First-principles data

We ran DFT-r2SCAN on the (100) surface of SrFeB [P4/nmm] (5.5 Å film) (remark: doubtful: it includes the strain energy of another functional's geometry) and found that its surface energy γ is 1.4 J m⁻².

When a (111)-oriented surface of cubic AlTaNi2 [Fm-3m] (spin-paired calculation) is calculated with DFT-r2SCAN, the surface energy γ is 2.3 J m⁻².

We ran DFT-r2SCAN on the (001) surface of Ba2PbO3 [P-1] and found that its surface energy γ is 0.3 J m⁻².

We ran r2SCAN+rVV10 on the (100) surface of C2H3KS3 [P21/c] (ending in H over 2 H, C and 2 S) and found that its surface energy γ is 0.1 J m⁻².